Calculated properties

Calculations on AgAuTe [C2/m, no. 12] with r2SCAN+rVV10 yield a N(E_F) including spin-orbit coupling of 0.12 per eV per atom. With r2SCAN, we obtain for SrLaAgSi3 [Fmmm] an elastic modulus c44 of 44.1 GPa, an elastic modulus c55 of 58.0 GPa and an elastic modulus c66 of 47.2 GPa. With r2SCAN+rVV10 with HSE06 band edges, we obtain for the ML HfSe2/Td-MoTe2 interface (remark: this method failed a lab check: a barrier's change between two contacts, against spectra) a φ_Bn of 0.234 eV and a φ_Bp of 0.903 eV. With r2SCAN, we obtain for La3NbO7 [Cmcm, no. 63] (under uniaxial strain of +2.4% in the [010] direction, other dimensions fixed) an E_strained − E_unstrained of 4.086 meV per atom and a stress along the uniaxial loading direction (positive for tension) of 3.967 GPa. With r2SCAN+rVV10, we obtain for Fm-3m Pt(111) on Fm-3m Au(111) an interfacial work of separation of 2.98 J/m^2, a minimum interfacial distance of 2.66 Å and a Φ(Pt) − Φ(Au) of 0.56 eV. Calculations on platinum sesquisulfide (Pt2S3) [R-3m, no. 166] with r2SCAN+rVV10 yield a total magnetic moment per atom of 0.00 μ_B/atom. With r2SCAN, we obtain for Ti6CoSe2 [P-62m, no. 189] (remark: metallic, and in good metals electrons carry most of the heat) an electronic thermal conductivity LσT at 300 K (Wiedemann–Franz) of 14 W m⁻¹ K⁻¹, a bulk modulus divided by modulus of rigidity of 1.76, a P-wave velocity V_P of 6.53 km s⁻¹, a shear sound velocity of 3.71 km s⁻¹, a mean sound velocity v_m of 4.13 km s⁻¹, a characteristic Debye temperature Θ of 494 K and a κ_L,min of 1.3 W m⁻¹ K⁻¹. With rev-vdW-DF2, we obtain for K2HfBr5I [I4mm, no. 107] a median optical transition energy E_med of 6.996 eV.